Bi4V2O11 in C2; r2SCAN shifted to the HSE06 gap; calculated onset energy in excess of the band gap E_g: 0.31 eV; energy at which direct absorption first reaches 10 per micrometre: 3.73 eV; linear absorption coefficient (direct transitions, 589 nm): 0.00 per μm; ideal solar cell efficiency for a 0.5 μm thick absorber with direct absorption only: 4.9 %
NiIn₂Se₄ in No. 1; r2SCAN+rVV10 shifted to the HSE06 gap; calculated onset energy in excess of the band gap E_g: 0.14 eV; energy at which direct absorption first reaches 10 per micrometre: 2.34 eV; linear absorption coefficient (direct transitions, 589 nm): 4.3 per μm; ideal solar cell efficiency for a 0.5 μm thick absorber with direct absorption only: 23.7 %
NaLi2AcBi2 in P-3m1; r2SCAN+rVV10 shifted to the HSE06 gap; calculated onset energy in excess of the band gap E_g: 0.71 eV; energy at which direct absorption first reaches 10 per micrometre: 1.65 eV; linear absorption coefficient (direct transitions, 589 nm): 35 per μm; ideal solar cell efficiency for a 0.5 μm thick absorber with direct absorption only: 11.9 %
La5PdSe8 in I-4; r2SCAN+rVV10 shifted to the HSE06 gap; calculated onset energy in excess of the band gap E_g: 0.20 eV; energy at which direct absorption first reaches 10 per micrometre: 1.70 eV; linear absorption coefficient (direct transitions, 589 nm): 3.4 per μm; ideal solar cell efficiency for a 0.5 μm thick absorber with direct absorption only: 24.4 %
MnSb2Se4 in C2/m; r2SCAN+rVV10 shifted to the HSE06 gap; calculated onset energy in excess of the band gap E_g: 0.25 eV; energy at which direct absorption first reaches 10 per micrometre: 1.95 eV; linear absorption coefficient (direct transitions, 589 nm): 20 per μm; ideal solar cell efficiency for a 0.5 μm thick absorber with direct absorption only: 24.9 %
AgCuTiTe₃ in No. 12; r2SCAN+rVV10 shifted to the HSE06 gap; calculated onset energy in excess of the band gap E_g: 0.18 eV; energy at which direct absorption first reaches 10 per micrometre: 0.91 eV; linear absorption coefficient (direct transitions, 589 nm): 37 per μm; ideal solar cell efficiency for a 0.5 μm thick absorber with direct absorption only: 14.9 %
RbMg₃CdSb₃ in No. 25; r2SCAN+rVV10 shifted to the HSE06 gap; calculated onset energy in excess of the band gap E_g: 0.38 eV; energy at which direct absorption first reaches 10 per micrometre: 2.37 eV; linear absorption coefficient (direct transitions, 589 nm): 3.4 per μm; ideal solar cell efficiency for a 0.5 μm thick absorber with direct absorption only: 23.5 %
RuSbAs in No. 31; r2SCAN shifted to the HSE06 gap; calculated onset energy in excess of the band gap E_g: 0.55 eV; energy at which direct absorption first reaches 10 per micrometre: 1.44 eV; linear absorption coefficient (direct transitions, 589 nm): 23 per μm; ideal solar cell efficiency for a 0.5 μm thick absorber with direct absorption only: 14.1 %
ThH2Se in Pmmn; r2SCAN shifted to the HSE06 gap; calculated onset energy in excess of the band gap E_g: 0.90 eV; energy at which direct absorption first reaches 10 per micrometre: 3.27 eV; linear absorption coefficient (direct transitions, 589 nm): 0.00 per μm; ideal solar cell efficiency for a 0.5 μm thick absorber with direct absorption only: 5.1 %
SrBiSe₂F in No. 129; r2SCAN shifted to the HSE06 gap + SOC; calculated onset energy in excess of the band gap E_g: 0.00 eV; linear absorption coefficient (direct transitions, 589 nm): 64 per μm; ideal solar cell efficiency for a 0.5 μm thick absorber with direct absorption only: 15.2 %
AgAlSnSe₄ in No. 82; r2SCAN+rVV10 shifted to the HSE06 gap; calculated onset energy in excess of the band gap E_g: 0.03 eV; energy at which direct absorption first reaches 10 per micrometre: 2.71 eV; linear absorption coefficient (direct transitions, 589 nm): 0.75 per μm; ideal solar cell efficiency for a 0.5 μm thick absorber with direct absorption only: 19.5 %
Cd2Sb2O7 in Imma; r2SCAN shifted to the HSE06 gap; calculated onset energy in excess of the band gap E_g: 1.10 eV; energy at which direct absorption first reaches 10 per micrometre: 4.47 eV; linear absorption coefficient (direct transitions, 589 nm): 0.00 per μm; ideal solar cell efficiency for a 0.5 μm thick absorber with direct absorption only: 1.0 %
Li₂PbCeBr₈ in No. 2; r2SCAN+rVV10 shifted to the HSE06 gap; calculated onset energy in excess of the band gap E_g: 0.25 eV; energy at which direct absorption first reaches 10 per micrometre: 2.79 eV; linear absorption coefficient (direct transitions, 589 nm): 2.6 per μm; ideal solar cell efficiency for a 0.5 μm thick absorber with direct absorption only: 18.8 %
CuTi₃V₂(PO₄)₆ in No. 1; r2SCAN+U shifted to the HSE06 gap; calculated onset energy in excess of the band gap E_g: 0.01 eV; energy at which direct absorption first reaches 10 per micrometre: 2.27 eV; linear absorption coefficient (direct transitions, 589 nm): 1.3 per μm; ideal solar cell efficiency for a 0.5 μm thick absorber with direct absorption only: 22.2 %
Li₄RhHfO₆ in No. 5; r2SCAN shifted to the HSE06 gap; calculated onset energy in excess of the band gap E_g: 0.05 eV; energy at which direct absorption first reaches 10 per micrometre: 1.86 eV; linear absorption coefficient (direct transitions, 589 nm): 30 per μm; ideal solar cell efficiency for a 0.5 μm thick absorber with direct absorption only: 18.8 %
C14H14B2N2NiO8S4 in P-1; r2SCAN+rVV10 shifted to the HSE06 gap; calculated onset energy in excess of the band gap E_g: 0.01 eV; energy at which direct absorption first reaches 10 per micrometre: 2.35 eV; linear absorption coefficient (direct transitions, 589 nm): 0.00 per μm; ideal solar cell efficiency for a 0.5 μm thick absorber with direct absorption only: 15.1 %